{"formula": "ScBi2YO6", "sg": "R3", "xc": "r2SCAN meta-GGA", "remark": "signs depend on the cell's orientation", "electro-optic coefficient r33 [pm/V]": -12.7, "electro-optic coefficient r13 [pm/V]": -11.0, "electro-optic coefficient r51 [pm/V]": -10.2, "electro-optic coefficient r22 [pm/V]": -4.77, "electro-optic coefficient r41 [pm/V]": -1.10, "electro-optic coefficient r11 [pm/V]": -0.99}
{"formula": "Pb2ZrTiO6 (100) [I4mm] [perovskite (110)]/Si (100) [Fd-3m] interface", "xc": "r²SCAN+rVV10", "minimum atom–atom distance between film and substrate [Å]": 1.66}
{"formula": "Cu3CaBa2F14", "sg": "C2/c", "case": "T/K = 300", "xc": "r2SCAN meta-GGA", "frequency at 50% cumulative lattice thermal conductivity [cm⁻¹]": 42, "frequency at 90% cumulative lattice thermal conductivity [cm⁻¹]": 145}
{"formula": "corundum-type chromic oxide", "case": "ion: Cu, by: interstitial, directions: 1", "xc": "HSE06 (on a learned potential's structures, which DFT didn't relax again where its forces were small, with any size correction from that potential's own relaxations, and in HSE06's lattice)", "copper interstitial migration energy along the most favorable pathway (HSE06) [eV]": 2.97}
{"formula": "InSc5N6", "sg": "P-3m1", "xc": "PET-OMAD-S (machine-learned potential)", "elastic stiffness constant C44 [GPa]": 115.7, "Hill-averaged Poisson ratio": 0.222, "aggregate compressional wave velocity V_P [km s⁻¹]": 8.527, "polycrystalline shear wave velocity [km s⁻¹]": 5.096, "Debye temperature (elastic) [K]": 746.5}
{"formula": "In3Se2S2", "sg": "C2/m", "xc": "r²SCAN+rVV10", "interband part of Im ε(ω) at a photon energy of 0.5 eV": 8.7, "interband part of Im ε(ω) at a photon energy of 0.75 eV": 6.3, "interband part of Im ε(ω) at a photon energy of 1 eV": 5.4, "interband part of Im ε(ω) at a photon energy of 1.25 eV": 3.6, "interband part of Im ε(ω) at a photon energy of 1.5 eV": 2.6, "interband part of Im ε(ω) at a photon energy of 2 eV": 1.3}
{"formula": "Ga2Sr2S5(100)", "sg": "Pbca", "case": "terminated by half a layer of Sr2S2, with S beneath", "xc": "r2SCAN meta-GGA", "isotropic surface stress f (tensile positive) [N/m]": 0.2}
{"formula": "Al4InZn3Ca2", "sg": "P-4m2", "xc": "r2SCAN meta-GGA", "d_NN(Zn–Al) [Å]": 2.48, "d_NN(In–Al) [Å]": 2.71, "d_NN(Ca–Zn) [Å]": 3.20}
{"formula": "RhNi2Ag2O6", "sg": "C2/m", "xc": "r²SCAN+U", "incompressibility [GPa]": 108}
{"formula": "Sc4CON2", "sg": "I4/mmm", "xc": "r2SCAN meta-GGA", "interband part of Im ε(ω) at a photon energy of 0.5 eV": 5.9, "interband part of Im ε(ω) at a photon energy of 0.75 eV": 4.9, "interband part of Im ε(ω) at a photon energy of 1 eV": 6.0, "interband part of Im ε(ω) at a photon energy of 1.25 eV": 7.1, "interband part of Im ε(ω) at a photon energy of 1.5 eV": 6.9, "interband part of Im ε(ω) at a photon energy of 2 eV": 6.2}
{"formula": "molybdenum(IV) telluride", "sg": "P-6m2", "case": "rhenium-for-molybdenum substitution, Wyck. 2h, x/a = 1/3, y/b = 2/3, z/c = 0.32", "xc": "r²SCAN+rVV10 with HSE06 band edges", "no. of unpaired e⁻ (charge +1)": 0.00, "no. of unpaired e⁻ (charge 0)": 1, "no. of unpaired e⁻ (charge -1)": 0.00}
{"formula": "Bi2La2O7", "sg": "P21", "xc": "r2SCAN meta-GGA", "effective electron mass in the a direction [m_0]": 1.0, "m_e*[010] [m_0]": 1.8, "out-of-plane (⊥ ab) electron effective mass m* [m_0]": 11}
{"formula": "sapphire (aluminium oxide)", "case": "oxygen divacancy", "xc": "HSE06 hybrid DFT", "remark": "shallow levels aren't counted", "highest thermodynamically stable charge state [e]": 4}
{"formula": "Ni2Dy2Te", "sg": "P-6m2", "xc": "PET-OMat-S (machine-learned potential)", "ΔH_f [eV atom⁻¹]": -0.82}
{"formula": "TiC (100) [Fm-3m]/LaMg2 (100) [Fd-3m] interface", "xc": "r²SCAN+rVV10", "W_sep [J m-2]": 2.10, "minimum atom–atom distance between film and substrate [Å]": 2.14, "contact potential [eV]": 1.11}
{"formula": "K2NiF4-type Ca2SiO4", "sg": "I4/mmm", "case": "Li on Ca's site, in the growth that favours it most", "xc": "r²SCAN with HSE06 band edges", "remark": "further charges may be stable", "energy of defect formation with the Fermi level at the gap centre [eV]": -0.08}